Computed values

Task: estimate the DFT-r2SCAN result for TiPd2Pt5 (space group Pbam).
Answer: V/N 15 Å^3/atom